First-principles data

formula; symmetry; case; functional; result
(001)-oriented MnIr₅ surface; No. 10; 2 Ir termination above MnIr; r2SCAN; magnetization integrated within the sphere around each topmost Mn atom 3.54 μB
(001)-oriented UMoC₂ surface; No. 62; C termination above U; r2SCAN; magnetization integrated within the sphere around each topmost U atom 1.17 μB
(110)-oriented Mn₂GeS₄ surface; No. 62; a half layer of Mn termination above 2 S, GeS₂, Mn, a half layer of Mn and Mn; r2SCAN; magnetization integrated within the sphere around each topmost Mn atom 4.13 μB
(010)-oriented Sr₃CuRhO₆ surface; No. 15; Sr₂O₂ termination above Sr; r2SCAN; "magnetization integrated within the sphere around each topmost Cu atom 0.65 μB; magnetization integrated within the sphere around each topmost Rh atom 0.45 μB"
Na4CoO4; P-1; (101) surface, ending in Na over NaO; r2SCAN+U; "magnetization integrated within the sphere around each topmost O atom 0.39 μB; magnetization integrated within the sphere around each topmost Co atom 2.99 μB"
(011̄2)-oriented LiSr₃RuO₆ surface; No. 167; a half layer of LiSr termination above O; r2SCAN; magnetization integrated within the sphere around each topmost Ru atom 1.50 μB
(101̄0)-oriented La₃FeInS₇ surface; No. 173; a half layer of Fe termination above S, S, S, La, LaS, InS, La, S, S, S, S, La, InS, LaS, La, S, S, S, 2 Fe and S; r2SCAN; magnetization integrated within the sphere around each topmost Fe atom 3.09 μB
NiSc7Br12; R-3; (31-42) surface, ending in Sc over NiSc5Br12; r2SCAN+rVV10; magnetization integrated within the sphere around each topmost Sc atom 0.29 μB
(101̄4)-oriented Cr₂(SO₄)₃ surface; No. 148; O termination above CrO₂; r2SCAN+U; magnetization integrated within the sphere around each topmost Cr atom 2.31 μB
(101̄0)-oriented Gd₂Zn₆Ge₃ surface; No. 189; Ge termination above Gd; r2SCAN; magnetization integrated within the sphere around each topmost Gd atom 7.11 μB
(310)-oriented Ti₅Se₄ surface; No. 87; Se termination above Ti, Se and Ti; r2SCAN; magnetization integrated within the sphere around each topmost Ti atom 1.04 μB
Cu2Sb-type MnAlGe; P4/nmm; (100) surface, ending in MnAlGe over MnAlGe; r2SCAN; magnetization integrated within the sphere around each topmost Mn atom 3.46 μB
NaTi5Se8; C2/m; (20-1) surface, ending in half a plane of Na over Se; r2SCAN; magnetization integrated within the sphere around each topmost Ti atom 0.35 μB
(111)-oriented Ca₅CoO₆ surface; No. 12; Ca₂O₂ termination above CaCoO₂; r2SCAN+U; magnetization integrated within the sphere around each topmost Co atom 2.50 μB
(021)-oriented Mg₃Fe₄V₆O₂₄ surface; No. 2; a half layer of O termination above O, O, O, O, a half layer of O and O; r2SCAN+U; magnetization integrated within the sphere around each topmost Fe atom 3.89 μB
(010)-oriented Zr₃(AsO₄)₄(O₂)₂ surface; No. 2; O termination above O and O; r2SCAN; magnetization integrated within the sphere around each topmost O atom 0.07 μB